formula	space group	method	result
La$_3$Pd$_6$Ag$_2$	Im-3m, No. 229	r2SCAN	bare Drude plasma energy 1.70 eV; ħω of the lowest plasmon 9.56 eV; LSPR quality factor −ε′/ε″ (λ = 633 nm) 0.04; solar absorptivity of the opaque material 46 %; fraction of daylight transmitted by a 10-nm-thick film 25 %; average imaginary part of the interband relative permittivity (800–2500 nm) 34
NiIrGaAl	P4mm	r2SCAN	bare Drude plasma energy 5.09 eV; ħω of the lowest plasmon 20.83 eV; LSPR quality factor −ε′/ε″ (λ = 633 nm) 0.34; solar absorptivity of the opaque material 43 %; fraction of daylight transmitted by a 10-nm-thick film 40 %; hyperbolic window width 0.00 eV
PdGa2	Cmce	r2SCAN	bare Drude plasma energy 6.46 eV; unscreened plasma energy (minimum over polarisation directions) 4.75 eV; ħω of the lowest plasmon 14.40 eV; LSPR quality factor −ε′/ε″ (λ = 633 nm) 0.85; solar absorptivity of the opaque material 28 %; fraction of daylight transmitted by a 10-nm-thick film 30 %
MgZrIn$_6$	P4/mmm, No. 123	r2SCAN	bare Drude plasma energy 5.12 eV; unscreened plasma energy (minimum over polarisation directions) 5.02 eV; ħω of the lowest plasmon 12.14 eV; LSPR quality factor −ε′/ε″ (λ = 633 nm) 0.61; solar absorptivity of the opaque material 26 %; fraction of daylight transmitted by a 10-nm-thick film 15 %
HfZrNi$_4$Ga$_2$	P-6m2, No. 187	r2SCAN	bare Drude plasma energy 4.46 eV; unscreened plasma energy (minimum over polarisation directions) 3.46 eV; ħω of the lowest plasmon 15.05 eV; solar absorptivity of the opaque material 48 %; fraction of daylight transmitted by a 10-nm-thick film 30 %; hyperbolic window width 0.00 eV
TiMnCu$_4$In$_2$	P4/mmm, No. 123	r2SCAN	bare Drude plasma energy 4.20 eV; unscreened plasma energy (minimum over polarisation directions) 4.04 eV; ħω of the lowest plasmon 13.44 eV; solar absorptivity of the opaque material 47 %; fraction of daylight transmitted by a 10-nm-thick film 26 %; hyperbolic window width 0.00 eV
WMo$_2$Cr	P4mm, No. 99	r2SCAN	bare Drude plasma energy 6.10 eV; unscreened plasma energy (minimum over polarisation directions) 5.91 eV; ħω of the lowest plasmon 11.49 eV; solar absorptivity of the opaque material 35 %; fraction of daylight transmitted by a 10-nm-thick film 13 %; hyperbolic window width 0.00 eV
alpha′-Ag$_3$In	-	r2SCAN	bare Drude plasma energy 8.58 eV; LSPR quality factor −ε′/ε″ (λ = 633 nm) 2.5; solar absorptivity of the opaque material 16 %; fraction of daylight transmitted by a 10-nm-thick film 37 %; average imaginary part of the interband relative permittivity (800–2500 nm) 19
BaSc$_4$Al$_5$	P4/mmm, No. 123	r2SCAN	bare Drude plasma energy 3.23 eV; unscreened plasma energy (minimum over polarisation directions) 1.61 eV; ħω of the lowest plasmon 12.46 eV; LSPR quality factor −ε′/ε″ (λ = 633 nm) 0.13; solar absorptivity of the opaque material 43 %; fraction of daylight transmitted by a 10-nm-thick film 21 %
YPt$_2$In$_7$	I4/mmm, No. 139	r2SCAN	bare Drude plasma energy 5.27 eV; unscreened plasma energy (minimum over polarisation directions) 4.36 eV; ħω of the lowest plasmon 12.36 eV; LSPR quality factor −ε′/ε″ (λ = 633 nm) 0.17; solar absorptivity of the opaque material 36 %; fraction of daylight transmitted by a 10-nm-thick film 20 %
Pd$_6$ZnBi	P4/mmm, No. 123	r2SCAN	bare Drude plasma energy 3.78 eV; unscreened plasma energy (minimum over polarisation directions) 3.63 eV; LSPR quality factor −ε′/ε″ (λ = 633 nm) 0.21; solar absorptivity of the opaque material 36 %; fraction of daylight transmitted by a 10-nm-thick film 15 %; hyperbolic window width 0.00 eV
GaSn$_4$	C2/m, No. 12	r2SCAN	bare Drude plasma energy 7.22 eV; unscreened plasma energy (minimum over polarisation directions) 6.32 eV; ħω of the lowest plasmon 13.42 eV; LSPR quality factor −ε′/ε″ (λ = 633 nm) 1.9; solar absorptivity of the opaque material 13 %; fraction of daylight transmitted by a 10-nm-thick film 11 %
ZrTa$_2$Nb	P4/mmm, No. 123	r2SCAN	bare Drude plasma energy 6.54 eV; unscreened plasma energy (minimum over polarisation directions) 5.59 eV; ħω of the lowest plasmon 13.03 eV; LSPR quality factor −ε′/ε″ (λ = 633 nm) 0.57; solar absorptivity of the opaque material 34 %; fraction of daylight transmitted by a 10-nm-thick film 31 %
LaCo$_2$As$_2$	I4/mmm, No. 139	r2SCAN	bare Drude plasma energy 3.98 eV; unscreened plasma energy (minimum over polarisation directions) 3.69 eV; ħω of the lowest plasmon 16.59 eV; solar absorptivity of the opaque material 49 %; fraction of daylight transmitted by a 10-nm-thick film 33 %; hyperbolic window width 0.00 eV
SrIr$_2$SnSb	P4/nmm, No. 129	r2SCAN	bare Drude plasma energy 3.55 eV; unscreened plasma energy (minimum over polarisation directions) 2.30 eV; ħω of the lowest plasmon 15.04 eV; LSPR quality factor −ε′/ε″ (λ = 633 nm) 0.12; solar absorptivity of the opaque material 43 %; fraction of daylight transmitted by a 10-nm-thick film 35 %
Hf$_2$InN	R-3m, No. 166	r2SCAN	bare Drude plasma energy 4.30 eV; unscreened plasma energy (minimum over polarisation directions) 4.11 eV; ħω of the lowest plasmon 15.10 eV; solar absorptivity of the opaque material 44 %; fraction of daylight transmitted by a 10-nm-thick film 20 %; hyperbolic window width 0.00 eV
TiNbSb	Pnma	r2SCAN	bare Drude plasma energy 2.78 eV; unscreened plasma energy (minimum over polarisation directions) 2.44 eV; ħω of the lowest plasmon 18.84 eV; solar absorptivity of the opaque material 43 %; fraction of daylight transmitted by a 10-nm-thick film 22 %; hyperbolic window width 0.00 eV
Ba$_2$RhPt$_3$Bi$_4$	P-4m2, No. 115	r²SCAN+rVV10	bare Drude plasma energy 3.90 eV; unscreened plasma energy (minimum over polarisation directions) 1.91 eV; ħω of the lowest plasmon 11.03 eV; LSPR quality factor −ε′/ε″ (λ = 633 nm) 0.05; solar absorptivity of the opaque material 46 %; fraction of daylight transmitted by a 10-nm-thick film 39 %
Sc$_4$Pt$_5$Al	P4/mmm, No. 123	r2SCAN	bare Drude plasma energy 5.87 eV; unscreened plasma energy (minimum over polarisation directions) 3.43 eV; ħω of the lowest plasmon 12.09 eV; LSPR quality factor −ε′/ε″ (λ = 633 nm) 0.58; solar absorptivity of the opaque material 35 %; fraction of daylight transmitted by a 10-nm-thick film 44 %
Y$_6$CuZn$_5$	Immm, No. 71	r2SCAN	bare Drude plasma energy 3.64 eV; unscreened plasma energy (minimum over polarisation directions) 3.55 eV; ħω of the lowest plasmon 12.65 eV; solar absorptivity of the opaque material 48 %; fraction of daylight transmitted by a 10-nm-thick film 30 %; hyperbolic window width 0.00 eV
Pd$_2$Cu$_2$Al$_3$	R-3m, No. 166	r2SCAN	bare Drude plasma energy 7.75 eV; unscreened plasma energy (minimum over polarisation directions) 6.75 eV; ħω of the lowest plasmon 2.20 eV; optical transparency window width ΔE above the plasmon 0.00 eV; LSPR quality factor −ε′/ε″ (λ = 633 nm) 1.7; solar absorptivity of the opaque material 29 %
ScZr6Zn2	C2/m	r2SCAN	bare Drude plasma energy 2.69 eV; unscreened plasma energy (minimum over polarisation directions) 2.21 eV; ħω of the lowest plasmon 15.32 eV; LSPR quality factor −ε′/ε″ (λ = 633 nm) 0.10; solar absorptivity of the opaque material 40 %; fraction of daylight transmitted by a 10-nm-thick film 20 %
LaInSnBi	Pmmm, No. 47	r²SCAN+rVV10	bare Drude plasma energy 6.60 eV; unscreened plasma energy (minimum over polarisation directions) 5.34 eV; ħω of the lowest plasmon 12.47 eV; LSPR quality factor −ε′/ε″ (λ = 633 nm) 0.74; solar absorptivity of the opaque material 26 %; fraction of daylight transmitted by a 10-nm-thick film 25 %
Y$_6$Mg$_5$Ge	Cmmm, No. 65	r2SCAN	bare Drude plasma energy 2.43 eV; unscreened plasma energy (minimum over polarisation directions) 2.16 eV; ħω of the lowest plasmon 12.00 eV; LSPR quality factor −ε′/ε″ (λ = 633 nm) 0.19; solar absorptivity of the opaque material 44 %; fraction of daylight transmitted by a 10-nm-thick film 27 %